Computed values

r2SCAN predicts that La2MgZrO6 (space group P21/m) has a unit cell volume of 267.6 Å³, a number of formula units Z of 2 and a volume per atom of 13.38 Å³.
r2SCAN predicts that B1 YN has a unit cell volume (Z = 4) of 117.4 Å³.
HSE06 gives CdSbO3 (space group R3) a unit cell volume (hexagonal axes, Z = 6) of 406.8 Å³ and a volume per atom of 13.56 Å³.
PBEsol predicts that AlIn3P4 (space group P-43m) has a unit cell volume (8 atoms) of 192.2 Å³ and a volume per atom of 24.02 Å³.